{"formula": "CuLi", "sg": "Pm-3m", "xc": "r²SCAN", "magnetic moment [μB per formula unit]": 0.00}